First-principles data

Calculations on the (112) surface of CuCrO4 [Cmcm] with r2SCAN+U+rVV10 yield a surface energy of 0.58 J/m2.